Computed values

According to r²SCAN, the (111) surface of Ti [Fmmm] (ending in Ti over Ti) has a moment within spheres of topmost atoms (Ti) of 0.85 μB.
According to r²SCAN, a (011̄2)-oriented delafossite YbAgO₂ surface (outermost layer O, subsurface YbAg) has a moment within spheres of topmost atoms (Yb) of 0.87 μB.
At the r²SCAN level, a (100)-oriented WCo₃ surface [Pmmn, #59] (outermost layer WCo₃, subsurface WCo₃) shows a moment within spheres of topmost atoms (Co) of 1.53 μB.
At the r²SCAN level, the (100) surface of lacunar spinel GaV4Se8 [F-43m] (ending in 4 Se over 2 V) shows a moment within spheres of topmost atoms (V) of 1.59 μB.
At the r²SCAN level, the (001) surface of TbFe2Si2 [I4/mmm] (ending in half a plane of Tb over Si) (remark: 4f moments left out) shows a moment within spheres of topmost atoms (Fe) of 2.56 μB.
At the r2SCAN+U level, a (010)-oriented SrLaMnTaO₆ surface [Pc, #7] (outermost layer O, subsurface O) shows a moment within spheres of topmost atoms (Mn) of 3.97 μB.
According to r²SCAN, the (10-10) surface of La3CoGaS7 [P63] (ending in S over S and La) has a moment within spheres of topmost atoms (Co) of 2.38 μB.